Computed values

YWN$_3$ in Pbcn, orthorhombic, temperature: 300 by Boltzmann equation in PET-MAD, on a structure that the potential relaxed and DFT didn't -> isotropic average of the lattice thermal conductivity κ$_l$ at room temperature from MLP-based BTE calculations 4.88 W m⁻¹ K⁻¹, largest principal value of the lattice thermal conductivity tensor at room temperature (machine learning interatomic potential, phonon BTE) 7.59 W m⁻¹ K⁻¹, MLIP-BTE phonon thermal conductivity at room temperature, minimised over all directions 3.30 W m⁻¹ K⁻¹, κ$_L$,max/κ$_L$,min at room temperature (MLIP, BTE) 2.30, mean lattice contribution to the thermal conductivity at room temperature with all elements monoisotopic (Boltzmann equation, machine-learnt potential) 4.89 W m⁻¹ K⁻¹, mode-averaged relative phonon linewidth ⟨Γ/ω⟩ (MLFF + BTE, 300 K) 1.67 %
YScO$_3$ (yttrium orthoscandate) in Pnma, orthorhombic, temperature: 300 by Boltzmann equation in PET-MAD, on a structure that the potential relaxed and DFT didn't -> isotropic average of the lattice thermal conductivity κ$_l$ at room temperature from MLP-based BTE calculations 4.56 W m⁻¹ K⁻¹, largest principal value of the lattice thermal conductivity tensor at room temperature (machine learning interatomic potential, phonon BTE) 5.18 W m⁻¹ K⁻¹, MLIP-BTE phonon thermal conductivity at room temperature, minimised over all directions 3.76 W m⁻¹ K⁻¹, κ$_L$,max/κ$_L$,min at room temperature (MLIP, BTE) 1.38, mean lattice contribution to the thermal conductivity at room temperature with all elements monoisotopic (Boltzmann equation, machine-learnt potential) 4.56 W m⁻¹ K⁻¹, mode-averaged relative phonon linewidth ⟨Γ/ω⟩ (MLFF + BTE, 300 K) 2.72 % [experimental value: YScO3 (cubic sesquioxide, Ia-3): thermal conductivity = 4.1 W/(m K) (single crystal, undoped)]
CaMgSn2As4 in I-4, temperature: 300 by Boltzmann equation in PET-MAD, on a structure that the potential relaxed and DFT didn't -> isotropic average of the lattice thermal conductivity κ$_l$ at room temperature from MLP-based BTE calculations 2.33 W m⁻¹ K⁻¹, largest principal value of the lattice thermal conductivity tensor at room temperature (machine learning interatomic potential, phonon BTE) 2.54 W m⁻¹ K⁻¹, MLIP-BTE phonon thermal conductivity at room temperature, minimised over all directions 1.91 W m⁻¹ K⁻¹, κ$_L$,max/κ$_L$,min at room temperature (MLIP, BTE) 1.33, mean lattice contribution to the thermal conductivity at room temperature with all elements monoisotopic (Boltzmann equation, machine-learnt potential) 2.35 W m⁻¹ K⁻¹, mode-averaged relative phonon linewidth ⟨Γ/ω⟩ (MLFF + BTE, 300 K) 2.10 %
SrFeSiP$_3$O$_{12}$ in R3c, rhombohedral, temperature: 300 by Boltzmann equation in PET-OMat, on a structure that the potential relaxed and DFT didn't -> isotropic average of the lattice thermal conductivity κ$_l$ at room temperature from MLP-based BTE calculations 1.35 W m⁻¹ K⁻¹, mode-averaged relative phonon linewidth ⟨Γ/ω⟩ (MLFF + BTE, 300 K) 5.50 %
AgSrDyS$_3$ in Pnma, orthorhombic, temperature: 300 by Boltzmann equation in PET-OMat, on a structure that the potential relaxed and DFT didn't -> isotropic average of the lattice thermal conductivity κ$_l$ at room temperature from MLP-based BTE calculations 0.92 W m⁻¹ K⁻¹, largest principal value of the lattice thermal conductivity tensor at room temperature (machine learning interatomic potential, phonon BTE) 1.60 W m⁻¹ K⁻¹, MLIP-BTE phonon thermal conductivity at room temperature, minimised over all directions 0.57 W m⁻¹ K⁻¹, κ$_L$,max/κ$_L$,min at room temperature (MLIP, BTE) 2.80, mean lattice contribution to the thermal conductivity at room temperature with all elements monoisotopic (Boltzmann equation, machine-learnt potential) 0.92 W m⁻¹ K⁻¹, mode-averaged relative phonon linewidth ⟨Γ/ω⟩ (MLFF + BTE, 300 K) 4.80 %